Compound; Symmetry; System; Functional; Remark; Work function [eV]
tetragonal ZnCoY2; P4/mmm, #123; (1 1 0)-oriented surface, film 7.2 angstroms in thickness; r²SCAN; doubtful; 3.4
HfTa2Nb2; -; (0001) film, about 10 Å thick (on the ordered crystal's own axes), with Mo for the outermost Ta; r²SCAN; -; 4.2
orthorhombic Y2Se; Cmcm, #63; (0 0 1)-oriented surface; r²SCAN+rVV10; -; 3.4
LaAu2Al2; P4/nmm; (112) surface; r²SCAN; -; 3.8
tetragonal Cr5V4; I4/mmm, #139; (1 1 0)-oriented surface, film 12.2 angstroms in thickness; LDA; -; 5.1
tetragonal TaHf4N4H; I4/m, #87; (1 3 0)-oriented surface; GGA-PBEsol; -; 2.8
orthorhombic SnCo2Zr2; Cmmm, #65; (1 1 0)-oriented surface, film 3.7 angstroms in thickness; LDA; -; 3.6
L12 Al3Ho; -; (1 0 0)-oriented surface, outermost layer HoAl, subsurface 2 Al; r²SCAN; -; 3.3
Mo3Sb; Pm-3n; (210) surface; r²SCAN; -; 4.3
marcasite-type RuSb2; -; (1 1 0)-oriented surface, outermost layer Sb, subsurface Sb and 2 Ru; r²SCAN; -; 4.3
tetragonal Y3Ge2; P4/mbm, #127; (2 2 1)-oriented surface; r²SCAN; -; 3.4
SnTa4C2P; -; film, in (11-20) orientation,, thickness ≈ 8 Å, indices referred to the ordered cell, Ge substituted for the outermost Sn; GGA-PBEsol; -; 4.2
Fe5Ir3; Cmmm; (111) surface; r²SCAN; -; 4.5
hexagonal FeTiP; P-62m, #189; (10-10)-oriented surface, film 15.3 angstroms in thickness; GGA-PBEsol; -; 3.8
hexagonal Nb2SiC; P63/mmc, #194; (10-10)-oriented surface; r²SCAN; -; 4.1
TbAlSi2; P-3m1; (10-13) surface; r²SCAN; -; 4.2
orthorhombic Mo2B3; Cmcm, #63; (1 1 0)-oriented surface, outermost layer Mo, subsurface Mo and B; r²SCAN; -; 4.4
orthorhombic Au2PdSe; Cmcm, #63; (0 0 1)-oriented surface; RPBE; -; 4.9
tetragonal Ag2Pd5Zr; I4/mmm, #139; (1 0 0)-oriented surface, film 10.1 angstroms in thickness; EV93; -; 3.8
monoclinic Sn2La5O12; C2/m, #12; (0 0 1)-oriented surface, outermost layer La, subsurface 2 O; r²SCAN; -; 3.4
orthorhombic WNb; Amm2, #38; (0 1 0)-oriented surface, film 9.6 angstroms in thickness; GGA-PBEsol; -; 4.1
orthorhombic InCa2; Pnma, #62; (0 1 0)-oriented surface; r²SCAN+rVV10; -; 3.3
tetragonal In8CoHo2; P4/mmm, #123; (0 0 1)-oriented surface, outermost layer HoIn, subsurface 2 In; r²SCAN; -; 3.5
Cu4Te5S; Pmmn; (010) surface; r²SCAN; -; 4.7